First-principles data

| Crystal | Symmetry | Functional | Cell volume V (hexagonal axes, Z = 3) [Å³] |
|---|---|---|---|
| rhombohedral Mn2SbBi | R-3m | SOGGA | 253.8 |